Computed values

At the r2SCAN+rVV10 level, TlCu3In6GeTeSe12 in R3 shows a volume of the conventional unit cell (hexagonal axes) of 1947 Å³, a number of atoms in the cell of 72 and a volume per atom of 27.04 Å³.

At the PET-OMAD-S (machine-learned potential) level, HfPtSi in Pnma shows a cell volume V (Z = 4) of 189.4 Å³ and a volume per atom of 15.78 Å³.

According to rVV10, CdI2-type SiS2 in P-3m1 has a volume of the conventional unit cell of 55.98 Å³ and a number of atoms in the cell of 3.

According to r2SCAN, Ga5PAs3Sb in R3m has a cell volume (hexagonal axes, 30 atoms) of 702.1 Å³.

According to r2SCAN, LiTlSSe in Cc has a unit-cell volume of 407.9 Å³, a number of atoms in the cell of 16 and a volume per atom of 25.50 Å³.

At the r2SCAN+rVV10 level, C₃₂H₂₂CuN₈O₄S₄ in P1 shows a unit cell volume (Z = 1) of 777.4 Å³.

At the HSEsol level, TiCr₅ in C2/m shows a volume of the conventional unit cell (Z = 2) of 138.3 Å³.

According to r2SCAN, W₃Be₄B₄ in Immm has a conventional cell volume (22 atoms) of 195.1 Å³.

According to MACE-MPA-0 (machine-learned potential), cubic BaSnO₃ in Pm3̄m has a unit cell volume (Z = 1) of 73.25 Å³ and a volume per atom of 14.65 Å³.

At the r2SCAN level, La₅Zn₄Al in P4/mmm shows a cell volume V (10 atoms) of 267.0 Å³ and a volume per atom of 26.70 Å³.

According to r2SCAN+rVV10, C₁₁H₈Cl₂N₂OS in P1̄ has a volume of the conventional unit cell (50 atoms) of 567.0 Å³ and a volume per atom of 11.34 Å³.

According to SevenNet-0+D3(BJ) (machine-learned potential), WSeTe in R3m has a cell volume V (hexagonal axes, 9 atoms) of 202.3 Å³.